ZnS (110) [F-43m]/Ba3W2O9 (11-23) [R-3c] heterojunction
functional: r2SCAN+rVV10 with HSE06 band edges
valence band offset ΔEv (positive if lower in Ba3W2O9): 2.19 eV
conduction band offset ΔEc (positive if lower in Ba3W2O9): 0.670 eV

Rb2Pa2NpSe6 [C2/m]
functional: r2SCAN+rVV10
formation enthalpy: -1.65 eV atom⁻¹

KRaAmWO6 [F-43m]
functional: r2SCAN meta-GGA
unsigned on-site spin magnetic moment (Am, w/ SOC): 5.06 μB
total spin moment M_spin with spin–orbit coupling (SOC): 5.81 μB per formula unit

AgMg2F5 [Cmcm]
functional: HSE06 hybrid DFT
theoretical band gap: 4.34 eV

GaAl2BN4 [I-42m]
functional: mBJ
me*: 0.44 m₀

AgTaS3 [Cmcm], free carriers (electrons)
functional: HSE06 + spin-orbit coupling
maximum PF/τ at 300 K with a Seebeck coefficient of at least 100 μV/K in magnitude: 2.8 ×10¹⁰ W/(m K² s)
maximum PF/τ at 600 K with a Seebeck coefficient of at least 100 μV/K in magnitude: 8.0 ×10¹⁰ W/(m K² s)
maximum PF/τ at 900 K with a Seebeck coefficient of at least 100 μV/K in magnitude: 19 ×10¹⁰ W/(m K² s)

Ta4Nb2Sn3C3 [C2/c]
functional: r2SCAN meta-GGA
average volume per atom: 15.8 Å^3/atom

Li4Tb3ErS8 [R-3m]
functional: r2SCAN meta-GGA
E_above_hull: 1 meV per atom
crystal density: 4.72 g/cc

D022 VNi3
functional: r2SCAN meta-GGA
lattice vibrational free energy at 50 K: 39 meV per atom
lattice vibrational free energy at 100 K: 38 meV per atom
lattice vibrational free energy at 200 K: 25 meV per atom
lattice vibrational free energy at 298 K: 3 meV per atom
lattice vibrational free energy at 600 K: -108 meV per atom
lattice vibrational free energy at 1000 K: -314 meV per atom

CuSiO3 [Pmma], B substituting for Cu, 1 in 8
functional: HSE06+D3(BJ)
remark: not the ground state
ΔE_sub: 0.84 eV

Na2NiF5 [C2/c]
functional: r2SCAN+U
1D u_rms(Na) at 298 K: 0.138 angstrom
1D u_rms(Ni) at 298 K: 0.097 angstrom
1D u_rms(F) at 298 K: 0.146 angstrom

SrCaMgH6 [P3m1], superlattice, 1/1 stacking
functional: DFT (PBEsol)
directionally averaged hole effective mass (harmonic mean): 0.412 m₀
G_VRH: 41.23 GPa
E_Hill: 97.38 GPa
max. Γ phonon freq. (computed cell): 1339 cm^-1
Poisson's ratio (Voigt–Reuss–Hill average): 0.181
vL (polycrystal): 6.296 km/s

K2IrCl5·H2O [Pnma]
functional: r2SCAN meta-GGA
specific heat capacity at constant volume cV (T = 298 K): 0.473 J g⁻¹ K⁻¹

ZrWMo14 [Cmmm]
functional: r2SCAN meta-GGA
width of the hyperbolic region: 0.00 eV
⟨ε2^inter⟩ (800–2500 nm): 31

Na2Nb2Sb2O [I4/mmm]
functional: r2SCAN meta-GGA
average volume per atom: 21.3 Å^3/atom

CuAu6Al [I4/mmm]
functional: r2SCAN meta-GGA
⟨ε2^inter⟩ (800–2500 nm): 40